Crystal & Space group & Theory & Result \\
\hline
YMgGaO$_4$ & P$\bar{1}$, no. 2 & DFT-r2SCAN & unit cell volume 514.1 Å³; number of atoms in the cell 42; volume per atom 12.24 Å³ \\
ZnIn$_2$PbAs$_4$ & I$\bar{4}$2m, no. 121 & PET-OMat-S (machine-learned potential) & cell volume V 460.0 Å³; number of atoms in the cell 16; volume per atom 28.75 Å³ \\